According to r2SCAN, TlLa2Mo2O8(AsO4) [C2/c] (temperature: 300) has a maximum over directions of the r2SCAN lattice thermal conductivity (LTC) at 300 K of 1.30 W/(m K), an average lattice thermal conductivity κ_L at 300 K without isotope scattering (Boltzmann transport equation, r2SCAN) of 1.09 W/(m K), a four-phonon contribution to the total scattering rate of heat-carrying phonons at 300 K (BTE, r2SCAN) of 13.2 %, a Λ_50 at 300 K (phonon BTE, r2SCAN) of 3.9 nm, a BTE-calculated LTC along the a axis at 300 K using r2SCAN of 1.19 W/(m K) and a κ_lat,b (300 K, BTE, r2SCAN) of 0.92 W/(m K).